Computed values

Compound & Space group & Functional & Electronic heat capacity coefficient γ [mJ/(mol K²)] \\
\hline
Ta2VNi & P4/mmm & PBEsol+DMFT & 11.440 \\